Calculated properties

SevenNet-0 (machine-learned potential) predicts that rhombohedral Hf₇Zn₂O₁₆ (space group R3̄) has a volume of the conventional unit cell (hexagonal axes) of 901.1 Å³, a number of atoms in the cell of 75 and a volume per atom of 12.02 Å³.
r2SCAN meta-GGA gives TiIrAl2 (space group I-4m2) a conventional cell volume of 117.4 Å³ and a number of atoms in the cell of 8.